Crystal	Symmetry	Method	Result
Ti$_3$CoIr$_2$GaAl$_2$	Amm2	DFT (r2SCAN)	(ρλ)_max (worst transport axis) 49.4 ×10⁻¹⁶ Ω m²
Hf2GaAl5	Pbam	DFT (r2SCAN)	(ρλ)_max (worst transport axis) 10.4 ×10⁻¹⁶ Ω m²
Y$_3$IrGa$_3$	C2/m	DFT (r2SCAN)	(ρλ)_max (worst transport axis) 59.9 ×10⁻¹⁶ Ω m²
AgSn$_5$As$_4$	I4/mmm	DFT (r2SCAN)	(ρλ)_max (worst transport axis) 27.1 ×10⁻¹⁶ Ω m²
La$_2$RuCu$_3$Ge$_4$	P-4m2	DFT (r2SCAN)	(ρλ)_max (worst transport axis) 28.8 ×10⁻¹⁶ Ω m²
Ti2Rh2In3	R-3m	DFT (r2SCAN)	(ρλ)_max (worst transport axis) 31.7 ×10⁻¹⁶ Ω m²
Zr$_2$MnIr$_3$Si$_4$	P-4m2	DFT (r2SCAN)	(ρλ)_max (worst transport axis) 34.0 ×10⁻¹⁶ Ω m²
V$_2$Ni$_3$Si	R-3m	DFT (r2SCAN)	(ρλ)_max (worst transport axis) 34.1 ×10⁻¹⁶ Ω m²
Pt$_3$B	P6$_3$22	DFT (r2SCAN)	(ρλ)_max (worst transport axis) 13.6 ×10⁻¹⁶ Ω m²
Zr$_6$IrAs$_2$	P-62m	DFT (r2SCAN)	(ρλ)_max (worst transport axis) 27.3 ×10⁻¹⁶ Ω m²
RhPdPt$_2$	P4/mmm	DFT (r2SCAN)	(ρλ)_max (worst transport axis) 7.30 ×10⁻¹⁶ Ω m²; current spin polarization 0.0 %
MnFe$_2$Co	I4/mmm	DFT (r2SCAN)	(ρλ)_max (worst transport axis) 12.1 ×10⁻¹⁶ Ω m²; current spin polarization -8 %